Computed values

zinc-blende beryllium oxide, temperature: 300; Boltzmann equation in PET-MAD, on a structure that the potential relaxed and DFT didn't; coherence fraction κ_C/κ_L at 300 K (MLIP, BTE) 0.00 %; four-phonon scattering rate normalized to the total rate for heat-carrying phonons at 300 K (BTE with MLP force constants) 4.0 %; phonon mean free path at 50% cumulative lattice thermal conductivity at 300 K (BTE, machine-learning potential) 70.4 nm; lattice contribution to the a-axis thermal conductivity at 300 K (MLFF + BTE) 275.01 W/(m·K); κ_ph,b (300 K, MLIP + BTE) 275.01 W/(m·K); κ_ph ∥ c (300 K, BTE, ML potential) 275.01 W/(m·K); vs expt.: BeO (P63mc): thermal conductivity 2.5 W/(cm K) (approximate); BeO (bromellite, P63mc): thermal conductivity 370 W/(m K) (in the basal plane)
KHf₂Ni₂BiSb₂ [P3m1, no. 156], temperature: 300; Boltzmann equation in PET-MAD, on a structure that the potential relaxed and DFT didn't; coherence fraction κ_C/κ_L at 300 K (MLIP, BTE) 2.00 %; four-phonon scattering rate normalized to the total rate for heat-carrying phonons at 300 K (BTE with MLP force constants) 6.0 %; phonon mean free path at 50% cumulative lattice thermal conductivity at 300 K (BTE, machine-learning potential) 27.9 nm; lattice contribution to the a-axis thermal conductivity at 300 K (MLFF + BTE) 4.74 W/(m·K); κ_ph,b (300 K, MLIP + BTE) 4.74 W/(m·K); κ_ph ∥ c (300 K, BTE, ML potential) 0.81 W/(m·K)
Cs2NaBi [P63/mmc], temperature: 300; Boltzmann equation in PET-MAD, on a structure that the potential relaxed and DFT didn't; coherence fraction κ_C/κ_L at 300 K (MLIP, BTE) 4.55 %; four-phonon scattering rate normalized to the total rate for heat-carrying phonons at 300 K (BTE with MLP force constants) 23.9 %; phonon mean free path at 50% cumulative lattice thermal conductivity at 300 K (BTE, machine-learning potential) 13.6 nm; lattice contribution to the a-axis thermal conductivity at 300 K (MLFF + BTE) 0.87 W/(m·K); κ_ph,b (300 K, MLIP + BTE) 0.87 W/(m·K); κ_ph ∥ c (300 K, BTE, ML potential) 0.78 W/(m·K)
CaMg2WN4 [P3121], temperature: 300; Boltzmann equation in PET-MAD, on a structure that the potential relaxed and DFT didn't; coherence fraction κ_C/κ_L at 300 K (MLIP, BTE) 18.46 %; four-phonon scattering rate normalized to the total rate for heat-carrying phonons at 300 K (BTE with MLP force constants) 5.5 %; phonon mean free path at 50% cumulative lattice thermal conductivity at 300 K (BTE, machine-learning potential) 31.9 nm; lattice contribution to the a-axis thermal conductivity at 300 K (MLFF + BTE) 2.61 W/(m·K); κ_ph,b (300 K, MLIP + BTE) 2.61 W/(m·K); κ_ph ∥ c (300 K, BTE, ML potential) 3.41 W/(m·K)
Al₂SnTe [I-42d, no. 122], temperature: 300; Boltzmann equation in PET-MAD, on a structure that the potential relaxed and DFT didn't; coherence fraction κ_C/κ_L at 300 K (MLIP, BTE) 0.53 %; four-phonon scattering rate normalized to the total rate for heat-carrying phonons at 300 K (BTE with MLP force constants) 11.3 %; phonon mean free path at 50% cumulative lattice thermal conductivity at 300 K (BTE, machine-learning potential) 170.3 nm; lattice contribution to the a-axis thermal conductivity at 300 K (MLFF + BTE) 19.29 W/(m·K); κ_ph,b (300 K, MLIP + BTE) 19.29 W/(m·K); κ_ph ∥ c (300 K, BTE, ML potential) 17.71 W/(m·K)
Zn₂W₃O₈ [P6₃mc, no. 186], temperature: 300, grain: 50; Boltzmann equation in PET-MAD, on a structure that the potential relaxed and DFT didn't; coherence fraction κ_C/κ_L at 300 K (MLIP, BTE) 1.83 %; four-phonon scattering rate normalized to the total rate for heat-carrying phonons at 300 K (BTE with MLP force constants) 4.7 %; phonon mean free path at 50% cumulative lattice thermal conductivity at 300 K (BTE, machine-learning potential) 73.9 nm; lattice contribution to the a-axis thermal conductivity at 300 K (MLFF + BTE) 14.52 W/(m·K); κ_ph,b (300 K, MLIP + BTE) 14.52 W/(m·K); κ_ph ∥ c (300 K, BTE, ML potential) 7.38 W/(m·K)
CdO (cadmium oxide) [P6₃/mmc, no. 194], temperature: 300; Boltzmann equation in PET-MAD, on a structure that the potential relaxed and DFT didn't; coherence fraction κ_C/κ_L at 300 K (MLIP, BTE) 0.67 %; four-phonon scattering rate normalized to the total rate for heat-carrying phonons at 300 K (BTE with MLP force constants) 10.4 %; phonon mean free path at 50% cumulative lattice thermal conductivity at 300 K (BTE, machine-learning potential) 63.7 nm; lattice contribution to the a-axis thermal conductivity at 300 K (MLFF + BTE) 13.78 W/(m·K); κ_ph,b (300 K, MLIP + BTE) 13.78 W/(m·K); κ_ph ∥ c (300 K, BTE, ML potential) 24.82 W/(m·K)
Cu₂Mn₂S₃ [Cmc2₁, no. 36], temperature: 300; Boltzmann equation in PET-OMat, on a structure that the potential relaxed and DFT didn't; coherence fraction κ_C/κ_L at 300 K (MLIP, BTE) 8.41 %; four-phonon scattering rate normalized to the total rate for heat-carrying phonons at 300 K (BTE with MLP force constants) 20.8 %; phonon mean free path at 50% cumulative lattice thermal conductivity at 300 K (BTE, machine-learning potential) 13.9 nm; lattice contribution to the a-axis thermal conductivity at 300 K (MLFF + BTE) 2.24 W/(m·K); κ_ph,b (300 K, MLIP + BTE) 2.18 W/(m·K); κ_ph ∥ c (300 K, BTE, ML potential) 1.36 W/(m·K)